DD-RSH-CAM with spin-orbit coupling predicts that Ba5B3O9Br (C2221, #20) has a computed smallest vertical gap relative to the band gap E_g, both from DD-RSH-CAM of 0.08 eV.
r2SCAN+rVV10 gives GaZr2Te (Cmcm, #63) a Zr 4d partial density of states at the Fermi level per eV per Zr atom of 0.59, a Ga 4s partial density of states at the Fermi level per eV per Ga atom of 0.006, a Ga 4p partial density of states at the Fermi level per eV per Ga atom of 0.095, a Te 5s partial density of states at the Fermi level per eV per Te atom of 0.008 and a Te 5p partial density of states at the Fermi level per eV per Te atom of 0.062.
r2SCAN with spin–orbit coupling predicts that Cr2Sr2BaO8 (C2, #5) has a μ_orb of Cr (spins ∥ [201]) of -0.012 μB and a μ_orb of Cr (spins ∥ b) of -0.014 μB.
HSE12s gives La substituting for Y (3-fold site) in Y5Ir2Sb (I4/mcm) (5% La) an electronic DOS in a window of about ±0.4 eV centered on the Fermi energy of 0.715 states/eV per atom.
r2SCAN meta-GGA predicts that TcLi2F6 (P42/mnm, #136) has a magnetic moment of 0.00 μB per atom.
r2SCAN meta-GGA predicts that InAsS3Se (P1, #1) (on the lattice of InPS3Se) has a polycrystalline transverse sound velocity of 1.728 km/s and a Debye temperature (elastic) of 194.2 K.
r2SCAN with spin–orbit coupling predicts that electrons in monazite-type ThSiO4 (remark: The electrons are so heavy that they may hop rather than move in bands, which the calculation assumes) has a largest ratio of power factor to scattering time at 300 K of 5.0 ×10¹⁰ W/(m K² s), a largest ratio of power factor to scattering time at 600 K of 4.3 ×10¹⁰ W/(m K² s) and a largest ratio of power factor to scattering time at 900 K of 3.6 ×10¹⁰ W/(m K² s).
r2SCAN meta-GGA gives In2ZnSiN4 (I-42m, #121) a modulus of elasticity in shear of 79 GPa and a Young's modulus of elasticity of 206 GPa.
SevenNet-0 (machine-learned potential) gives TaCaO3 (I4/mcm, #140) a max. Γ phonon freq. (computed cell) of 701.2 cm⁻¹.
r2SCAN with HSE06's shift gives amorphous H15N35Si50 (mass density 2.273 g cm⁻³) (remark: a learned potential made the glass; this method failed a lab check: refractive index) a refractive index (633 nm) of 2.583.
r2SCAN+U gives Ni2Ba2RbF9 (R3m, #160) a F 2p orbital occupancy per atom of 5.8 and a F 2p-band center vs. VBM (occupied states) of -2.36 eV.
DFT (PBEsol) predicts that LiNi5 (P4/mmm, #123) has a lowest zone-center optical phonon frequency (negative if imaginary) of 90.18 cm⁻¹.
PET-MAD-S 1.6+D3(BJ) (machine-learned potential) predicts that Al2In2CaSrSe8 (P422, #89) has a bulk elastic modulus of 35 GPa.
r2SCAN meta-GGA predicts that Ir3MgB (R-3m, #166) has a real part of the relative permittivity at 633 nm of -5.4 and an ε_2 at 633 nm of 20.
HSE06 hybrid DFT gives Rb3Cs2Cl5 (C2/m, #12) a computed smallest valence-to-conduction band separation at the same k-point of 5.93 eV and a computed E_g^SOC of 5.91 eV.
r2SCAN+U+rVV10 predicts that TiCaTlCl6 (C2/c, #15) has a Ti spin moment magnitude (with SOC) of 0.84 μB and a total spin moment M_spin with spin–orbit coupling (SOC) of 1.00 μB per formula unit.